| Formula | Symmetry | System | Functional | Remark | Result |
|---|---|---|---|---|---|
| Mo-Co-Al compound MoCo3Al2 | P4/mmm | (100) face, terminated by 3 Co over MoAl2 and, on the other side, terminated by MoAl2 over 3 Co | r²SCAN | - | mean surface energy 2.95 J/m²; mean tensile surface stress averaged over directions 2.7 N/m |
| Ba-La-Ir compound BaLa8Ir4 | C2/m | - | r²SCAN | - | volume 36.0 Å³/atom |
| FeB-type EuCu | - | (001) face, terminated by Cu over Eu | r²SCAN | - | tensile surface stress averaged over directions 0.4 N/m |
| Ca2Ir3PtSi4 (calcium iridium platinum silicide) | P-4m2 | - | r²SCAN | - | resistivity times mean free path along worst axis 30.4 ×10⁻¹⁶ Ω m² |
| Rb2LiCmBr6 | Fm-3m | - | r2SCAN+rVV10 | - | volume 33.0 Å³/atom |
| PtTeSe on PtSeTe | - | - | r2SCAN+rVV10 | - | binding energy 15.34 meV/Å²; spacing 3.509 Å; interface dipole 0.328 eV |
| Mn5B6 (manganese boride) | Cmmm | - | r²SCAN | - | unscreened plasma energy of free electrons 3.50 eV; least unscreened plasma energy over polarisations 2.74 eV; sunlight absorbed by an opaque piece 44 %; daylight through a 10 nm film 24 %; width of hyperbolic range 0.00 eV; mean interband ε2 from 800 to 2500 nm 36 |
| amorphous ITO (Sn:In = 59:41) | - | - | r2SCAN+rVV10 | a learned potential made the glass | density 6.65 g/cm³ |
| CuB2S4O16 | P-1 | (110) face, terminated by O over O, SO (out of SO2), O (out of SO2), O, B, S and 2 O | r²SCAN | - | filled surface states above valence top 0.69 eV; tensile surface stress averaged over directions -0.3 N/m |
| Zr-Ir-Rh-Co compound Zr4IrRhCo2 | Amm2 | - | BEEF-vdW | - | volume 17.6 Å³/atom |
| HfSi2/Si(001) Schottky contact, with segregated P | - | - | r²SCAN | - | interface energy 0.97 J/m² |
| La-Sc-Pd compound LaScPd6 | P4/mmm | - | r2SCAN+SOC | - | density of states within about 0.4 eV of the Fermi level 0.433 states/eV per atom |
| Cs4CaPu3O12 | Im-3m | - | r²SCAN | - | magnetic moment 0.30 μB/atom |
| CaPdTeO6 | P-31c | (10-12) face, terminated by 2 O over 2 O and PdTe | r²SCAN | - | surface energy 1.19 J/m2 |
| RbLaF4 (rubidium lanthanum fluoride) | P4/mmm | - | r²SCAN | - | formation energy -3.98 eV/atom |
| Sr-Zn-Al compound Sr3ZnAl4 | P6_3mc | - | r²SCAN | - | shear modulus 27 GPa; Young's modulus 67 GPa |